Simulation summary

When ordered Zn$_{0.5}$Hg$_{0.5}$Se$_{0.75}$Te$_{0.25}$ in P3m1 is calculated with DFT (PBEsol), the ΔH$_{f}$ is -0.36 eV per atom.
When the scandium aluminum nitride Sc$_{6}$AlN$_{7}$ in R$\bar{3}$ is calculated with DFT (PBEsol), the lowest ω$_{opt}$(Γ) (< 0 if imaginary) is 221.3 cm⁻¹.
When $\mathrm{Si_{Al}}$ in magnesium aluminum sulfide Mg$_{2}$Al$_{2}$S$_{5}$ in P$\bar{3}$m1 is calculated with HSE06 hybrid DFT, the (+/−) level relative to the valence band maximum is 1.80 eV and the (+/−) level's depth below the conduction band minimum is 1.14 eV.
When the Sr-Rh-Ir compound SrRhIr in Imma is calculated with r2SCAN meta-GGA, the V$_{zz}$ at the Sr nucleus is -1.33 ×10²¹ V/m², the η$_{Q}$(Sr) is 0.58, the size of the Sr NMR quadrupolar coupling C$_{Q}$ is 9.82 MHz, the highest NQR transition frequency for Sr is 1.59 MHz and the η$_{Q}$(Rh) is 0.37.